{"compound": "Ge3O4(100) surface", "space_group": "P42/mbc", "system": "top layer Ge (out of GeO2), then 2 O (out of GeO2) and Ge, from the bulk band edges", "method": "DFT (r2SCAN)", "surface ionization energy [eV]": 4.95}
{"compound": "Ta3VMo4", "space_group": "P4/mmm", "method": "DFT (r2SCAN)", "interband ε2 (3 eV)": 20, "interband ε2 (5 eV)": 17}